When Ca5MgSe6 (C2/m) is calculated with r²SCAN+rVV10, the elastic modulus c11 is 103 GPa, the elastic modulus c12 is 28.9 GPa, the elastic modulus c13 is 34.8 GPa, the elastic modulus c22 is 103 GPa, the elastic modulus c23 is 34.6 GPa and the elastic modulus c33 is 97.5 GPa.
We ran r²SCAN on CaY3Zr2N6 (C2/m) and found that its elastic modulus c44 is 140 GPa, its elastic modulus c55 is 134 GPa, its elastic modulus c66 is 138 GPa, its elastic modulus c15 is -6.1 GPa, its elastic modulus c25 is -3.8 GPa and its elastic modulus c35 is 0.6 GPa.
When Ir3CoSr4O12 (P-1) is calculated with r²SCAN+U, the elastic modulus c11 is 248 GPa, the elastic modulus c12 is 133 GPa, the elastic modulus c13 is 128 GPa, the elastic modulus c22 is 227 GPa, the elastic modulus c23 is 109 GPa and the elastic modulus c33 is 300 GPa.
We ran r²SCAN on RuFeNb2As2 (Pm) and found that its elastic modulus c46 is 4.8 GPa.
When GeAsP (C2) is calculated with r²SCAN+rVV10, the elastic modulus c44 is 43.7 GPa, the elastic modulus c55 is 17.4 GPa, the elastic modulus c66 is 14.5 GPa, the elastic modulus c15 is -2.5 GPa, the elastic modulus c25 is -4.5 GPa and the elastic modulus c35 is -15.5 GPa.
We ran r²SCAN on AuCaF6 (P-1) and found that its elastic modulus c44 is 58.2 GPa, its elastic modulus c55 is 27.3 GPa, its elastic modulus c66 is 10.6 GPa, its elastic modulus c14 is -12.1 GPa, its elastic modulus c15 is 2.0 GPa and its elastic modulus c16 is -4.1 GPa.
We ran r²SCAN on MoLaN3 (R3c) and found that its elastic modulus c11 is 293 GPa, its elastic modulus c12 is 144 GPa, its elastic modulus c13 is 76.6 GPa, its elastic modulus c33 is 220 GPa, its elastic modulus c44 is 39.2 GPa and its elastic modulus c14 is 35.7 GPa.
We ran r²SCAN+rVV10 on Cs3GeTe3 (C2/c) and found that its elastic modulus c46 is 0.7 GPa.
We ran r²SCAN on Ga8NiY2 (P4/mmm) and found that its elastic modulus c11 is 160 GPa, its elastic modulus c12 is 40.0 GPa, its elastic modulus c13 is 49.7 GPa, its elastic modulus c33 is 153 GPa, its elastic modulus c44 is 39.0 GPa and its elastic modulus c66 is 46.9 GPa.
When Pt7ZnBi2P2 (I4/mmm) is calculated with r²SCAN, the elastic modulus c11 is 214 GPa, the elastic modulus c12 is 132 GPa, the elastic modulus c13 is 111 GPa, the elastic modulus c33 is 224 GPa, the elastic modulus c44 is 37.9 GPa and the elastic modulus c66 is 93.0 GPa.
We ran r²SCAN on AuPd6Cr (P4/mmm) and found that its elastic modulus c11 is 213 GPa, its elastic modulus c12 is 153 GPa, its elastic modulus c13 is 152 GPa, its elastic modulus c33 is 212 GPa, its elastic modulus c44 is 71.6 GPa and its elastic modulus c66 is 82.8 GPa.
We ran r²SCAN on Bi2RuSc6 (P-62m) and found that its elastic modulus c11 is 122 GPa, its elastic modulus c12 is 56.8 GPa, its elastic modulus c13 is 49.9 GPa, its elastic modulus c33 is 113 GPa and its elastic modulus c44 is 51.7 GPa.
We ran r²SCAN on RhTi6P2 (P-62m) and found that its elastic modulus c11 is 271 GPa, its elastic modulus c12 is 110 GPa, its elastic modulus c13 is 117 GPa, its elastic modulus c33 is 213 GPa and its elastic modulus c44 is 94.6 GPa.
We ran r²SCAN on ScPtSi (Pnma) and found that its elastic modulus c44 is 93.8 GPa, its elastic modulus c55 is 70.1 GPa and its elastic modulus c66 is 43.4 GPa.
We ran r²SCAN+rVV10 on C18H22N4O8 (P-1) and found that its elastic modulus c24 is -2.8 GPa, its elastic modulus c25 is 0.2 GPa, its elastic modulus c26 is 1.5 GPa, its elastic modulus c34 is -19.1 GPa, its elastic modulus c35 is 3.3 GPa and its elastic modulus c36 is 2.3 GPa.
We ran r²SCAN on ordered FeAs1.5P0.5 (Pm) and found that its elastic modulus c46 is -2.4 GPa.